Computed values

formula; symmetry; functional; mean electron effective mass [m_e]
C10H10F4N3NbO; Cc; r²SCAN+rVV10; 7.00